First-principles data

According to PBE, the magnesium zinc fluoride MgZnF4 (I-4m2) has a net moment per formula unit of 0.00 μB.
According to r2SCAN+rVV10, the silver lead plutonium chloride AgPbPuCl6 (P4_2nm) has a net moment per formula unit of 5.00 μB.
At the r²SCAN level, SrGeO2 (Cc) shows a net moment per formula unit of 0.00 μB.
At the r²SCAN level, the Mg-Ag-Ga compound Mg4Ag2Ga5 (P2/m) shows a net moment per formula unit of 0.00 μB.
According to r2SCAN+rVV10, the Hf-Al compound Hf2Al (I4/mcm) has a net moment per formula unit of 0.00 μB.
At the r2SCAN+rVV10 level, ZnGeSe3 (C222) shows a net moment per formula unit of 0.00 μB.
At the HSE06 level, the lanthanum lead oxide La2PbO (P4/nmm) shows a net moment per formula unit of 0.00 μB.
According to PBEsol, the rhodium chromium rhenium arsenide Rh6CrReAs8 (Cm) (remark: another spin order may be lower) has a net moment per formula unit of 1.31 μB.
According to r²SCAN, BaPd5As3 (Cmcm) has a net moment per formula unit of 0.00 μB.
At the r²SCAN level, the strontium tin niobium nitride SrSnNbN3 (P2_1/m) shows a net moment per formula unit of 0.00 μB.
At the r2SCAN+D4 level, the titanium niobium selenide TiNbSe4 (P2/m) shows a net moment per formula unit of 0.00 μB.
At the r²SCAN level, the Ca-La-Y compound CaLa3Y3 (P-1) shows a net moment per formula unit of 0.00 μB.
At the r2SCAN+rVV10 level, the copper cobalt indium selenide CuCoIn2Se5 (Pm) shows a net moment per formula unit of 0.00 μB.
At the r2SCAN+rVV10 level, PbSnSb2Te2 (P3m1) shows a net moment per formula unit of 0.00 μB.
According to r²SCAN, the Mn-Fe-Ir-Ga compound MnFeIr4Ga8 (C2/m) (remark: another spin order may be lower) has a net moment per formula unit of 5.95 μB.
According to r²SCAN, ScMo2O6 (P21/c) has a net moment per formula unit of 0.56 μB.
According to PBE, the Ni-Cu-Co compound Ni2Cu3Co3 (P-6m2) (remark: another spin order may be lower) has a net moment per formula unit of 6.40 μB.
At the r²SCAN level, the actinium gallium silicide Ac2GaSi (P2_1/m) shows a net moment per formula unit of 0.01 μB.
At the r2SCAN+rVV10 level, BaCrSi2O6 (I4/mmm) shows a net moment per formula unit of 0.00 μB.
According to r²SCAN, TlO(OH) (Pmn21) has a net moment per formula unit of 0.00 μB.
According to PBE, the cerium cobalt boride CeCo2B6 (Immm) has a net moment per formula unit of 0.00 μB.
According to HSE06, the zinc chromium oxide ZnCrO2 (Cmmm) has a net moment per formula unit of 0.00 μB.
According to r²SCAN, KSc(CO3)2 (R-3) has a net moment per formula unit of 0.00 μB.
According to r2SCAN+rVV10, LiBi2SbO6 (R3) has a net moment per formula unit of 0.00 μB.